First-principles data

We ran r²SCAN on Hf2Rh5Al [#55] and found that its plasma frequency is 3.15 eV, its Fermi velocity v_F (rms) is 3.24 ×10⁵ m/s, its ρ·λ is 17.5 ×10⁻¹⁶ Ω m², its minimum unscreened plasma frequency is 2.44 eV, its maximum Drude plasma frequency is 3.53 eV and its ρλ along the most favorable axis is 14.4 ×10⁻¹⁶ Ω m².
When SrAgAuSn2 [#119] is calculated with r²SCAN, the plasma frequency is 5.49 eV, the Fermi velocity v_F (rms) is 9.79 ×10⁵ m/s, the ρ·λ is 16.2 ×10⁻¹⁶ Ω m², the minimum unscreened plasma frequency is 4.95 eV, the maximum Drude plasma frequency is 6.44 eV and the ρλ along the most favorable axis is 12.8 ×10⁻¹⁶ Ω m².
We ran r²SCAN on Pt2AuIn [I4/mmm] and found that its plasma frequency is 6.61 eV, its Fermi velocity v_F (rms) is 10.1 ×10⁵ m/s, its ρ·λ is 12.0 ×10⁻¹⁶ Ω m², its minimum unscreened plasma frequency is 5.66 eV, its maximum Drude plasma frequency is 8.19 eV and its ρλ along the most favorable axis is 8.04 ×10⁻¹⁶ Ω m².
When Y5Pd2Au [I4/mcm] is calculated with r²SCAN, the plasma frequency is 2.00 eV, the Fermi velocity v_F (rms) is 2.14 ×10⁵ m/s, the ρ·λ is 28.8 ×10⁻¹⁶ Ω m², the minimum unscreened plasma frequency is 1.96 eV, the maximum Drude plasma frequency is 2.09 eV and the ρλ along the most favorable axis is 27.3 ×10⁻¹⁶ Ω m².
We ran r²SCAN on Sr4Mg3 [I4/mmm] and found that its plasma frequency is 3.43 eV, its Fermi velocity v_F (rms) is 4.63 ×10⁵ m/s, its ρ·λ is 21.2 ×10⁻¹⁶ Ω m², its minimum unscreened plasma frequency is 3.42 eV, its maximum Drude plasma frequency is 3.44 eV and its ρλ along the most favorable axis is 19.7 ×10⁻¹⁶ Ω m².
When Pd2Ag3Au4 [#12] is calculated with r²SCAN, the plasma frequency is 6.44 eV, the Fermi velocity v_F (rms) is 9.71 ×10⁵ m/s, the ρ·λ is 11.9 ×10⁻¹⁶ Ω m², the minimum unscreened plasma frequency is 6.19 eV, the maximum Drude plasma frequency is 6.66 eV and the ρλ along the most favorable axis is 11.3 ×10⁻¹⁶ Ω m².
When Cs2AgCuBr4Cl2 [#139] is calculated with r2SCAN+U+rVV10, the plasma frequency is 0.69 eV, the Fermi velocity v_F (rms) is 2.54 ×10⁵ m/s, the ρ·λ is 299 ×10⁻¹⁶ Ω m², the minimum unscreened plasma frequency is 0.31 eV, the maximum Drude plasma frequency is 0.81 eV and the ρλ along the most favorable axis is 227 ×10⁻¹⁶ Ω m².
When Sc6HfS8 [Fm-3m] is calculated with r²SCAN, the plasma frequency is 4.49 eV, the Fermi velocity v_F (rms) is 5.34 ×10⁵ m/s and the ρ·λ is 14.4 ×10⁻¹⁶ Ω m².
We ran r²SCAN on BaZn2Ga [R-3m] and found that its plasma frequency is 4.92 eV, its Fermi velocity v_F (rms) is 5.74 ×10⁵ m/s, its ρ·λ is 13.2 ×10⁻¹⁶ Ω m², its minimum unscreened plasma frequency is 3.34 eV, its maximum Drude plasma frequency is 5.54 eV and its ρλ along the most favorable axis is 11.0 ×10⁻¹⁶ Ω m².
When Sc3Zn2In4 [C2/m] is calculated with r²SCAN, the plasma frequency is 4.01 eV, the Fermi velocity v_F (rms) is 5.19 ×10⁵ m/s, the ρ·λ is 16.8 ×10⁻¹⁶ Ω m², the minimum unscreened plasma frequency is 3.71 eV, the maximum Drude plasma frequency is 4.42 eV and the ρλ along the most favorable axis is 14.5 ×10⁻¹⁶ Ω m².
We ran r²SCAN on Hf3IrAl3Ge2 [#189] and found that its plasma frequency is 3.31 eV, its Fermi velocity v_F (rms) is 3.59 ×10⁵ m/s, its ρ·λ is 19.0 ×10⁻¹⁶ Ω m², its minimum unscreened plasma frequency is 2.35 eV, its maximum Drude plasma frequency is 3.69 eV and its ρλ along the most favorable axis is 16.2 ×10⁻¹⁶ Ω m².
We ran r²SCAN on Th2Mn2Si2C [#12] and found that its plasma frequency is 1.92 eV, its Fermi velocity v_F (rms) is 2.06 ×10⁵ m/s, its ρ·λ is 29.2 ×10⁻¹⁶ Ω m², its minimum unscreened plasma frequency is 1.76 eV, its maximum Drude plasma frequency is 2.04 eV and its ρλ along the most favorable axis is 25.9 ×10⁻¹⁶ Ω m².